First-principles data

PBrCl4 [P4/nmm] by r2SCAN+rVV10, harmonic, at constant volume → constant-volume heat capacity at 298 K (r2SCAN, harmonic approximation) 131.4 J/(mol K)